Computed values

LaAsTe (space group #62), electron carriers
functional: r²SCAN+SOC
remark: The undoped crystal's own electrons and holes change the coefficient by 10 μV/K or more up to 10¹⁸ per cm³ at 300 K, up to 10¹⁹ at 600 K and up to 10²⁰ at 900 K, and the second set's often at heavier doping and lower temperature too. Those values hang on the gap, and on giving electrons and holes the same relaxation time. r2SCAN usually makes a gap too narrow. HSE06 gives these bands a gap of 0.39 eV
maximum S²σ/τ at 300 K: 5.5 ×10¹⁰ W/(m K² s)
maximum S²σ/τ at 600 K: 15 ×10¹⁰ W/(m K² s)
maximum S²σ/τ at 900 K: 26 ×10¹⁰ W/(m K² s)

SrCd₂Sb₂ (space group #164), electron carriers
functional: r²SCAN+SOC
remark: The undoped crystal's own electrons and holes change the coefficient by 10 μV/K or more up to 10¹⁹ per cm³ at 600 K and up to 10¹⁹ at 900 K, and the second set's often at heavier doping and lower temperature too. Those values hang on the gap, and on giving electrons and holes the same relaxation time. r2SCAN usually makes a gap too narrow. HSE06 gives these bands a gap of 0.40 eV
maximum PF/τ at 300 K with a Seebeck coefficient of at least 100 μV/K in magnitude: 6.0 ×10¹⁰ W/(m K² s)
maximum PF/τ at 600 K with a Seebeck coefficient of at least 100 μV/K in magnitude: 12 ×10¹⁰ W/(m K² s)
maximum PF/τ at 900 K with a Seebeck coefficient of at least 100 μV/K in magnitude: 23 ×10¹⁰ W/(m K² s)

InIrSe₃ (space group #148), electron carriers
functional: HSE06+SOC
maximum PF/τ at 300 K with a Seebeck coefficient of at least 100 μV/K in magnitude: 1.4 ×10¹⁰ W/(m K² s)
maximum PF/τ at 600 K with a Seebeck coefficient of at least 100 μV/K in magnitude: 18 ×10¹⁰ W/(m K² s)

C₂H₃AgN₄ (space group #15), holes
functional: r²SCAN+SOC
maximum S²σ/τ at 300 K: 13 ×10¹⁰ W/(m K² s)
maximum S²σ/τ at 600 K: 13 ×10¹⁰ W/(m K² s)
maximum S²σ/τ at 900 K: 12 ×10¹⁰ W/(m K² s)